DFT results

Formula, Space group, System, Method, Remark, Result
Mg2Ta2O5, C2/m, -, DFT (r2SCAN), -, density 8.44 g/cc; E_hull (compound itself excluded from the hull) 136 meV per atom; atomisation energy per atom 6.42 eV/atom
LaIrPdP2 (lanthanum iridium palladium phosphide), "P4/nmm, no. 129", -, DFT (r2SCAN), -, 4d-projected electron count per Pd site in the occupied bands 9.2; EF-referenced center of mass of the occupied Pd 4d partial DOS -3.27 eV; 3p-projected electron count per P site in the occupied bands 3.6; EF-referenced center of mass of the occupied P 3p partial DOS -4.36 eV
Ga5O7(OH), "P63mc, no. 186", -, DFT (r2SCAN), -, theoretical E_gap 3.21 eV
Ti-Ta-Nb compound Ti2Ta4Nb, "P-1, no. 2", -, DFT (r2SCAN), -, formation energy 0.04 eV/atom
C2H8CuMoN2O4, "P21/c, no. 14", -, r2SCAN+rVV10, -, in-plane mh* 38 mₑ; density of states effective mass of holes 17 mₑ; NV (300 K) 1.8e+21 cm^-3; E(VB) − E(VB−1) in the spin channel of the valence-band maximum 0.00 eV; absolute energy difference between the majority- and minority-spin VBMs 0.09 eV
SrC (strontium monocarbide), "C2/m, no. 12", -, r2SCAN+rVV10, -, resistivity–mean free path product along the worst axis 108 ×10⁻¹⁶ Ω m²
LaBiOSe2, "P4/nmm, no. 129", valence-band holes, r2SCAN + spin-orbit coupling, "The undoped crystal's own electrons and holes change the coefficient by 10 μV/K or more up to 10¹⁹ per cm³ at 600 K and up to 10²⁰ at 900 K, and the second set's often at heavier doping and lower temperature too. Those values, of which some even have their sign reversed, hang on the gap, and on giving electrons and holes the same relaxation time. r2SCAN usually makes a gap too narrow. HSE06 gives these bands a gap of 0.44 eV", thermopower S with 1e+18 carriers/cm³ at 900 K -116 μV K⁻¹; thermopower S with 1e+19 carriers/cm³ at 900 K -43 μV K⁻¹; thermopower S with 1e+20 carriers/cm³ at 900 K 222 μV K⁻¹; thermopower S with 1e+21 carriers/cm³ at 900 K 128 μV K⁻¹
Na2Co3Cl8, R-3m, -, r2SCAN+U, -, EFG tensor eigenvalue Vzz for Na -0.62 ×10²¹ V/m²; quadrupole asymmetry parameter for sodium 0.00; magnitude of e²qQ/h at the Na site 1.55 MHz; highest Na NQR frequency 0.777 MHz; EFG tensor eigenvalue Vzz for Co 8.28 ×10²¹ V/m²; quadrupole asymmetry parameter for cobalt 0.59